polydymite (Ni₃S₄)
functional: r²SCAN
volume of the unit cell (Z = 8): 828.5 Å³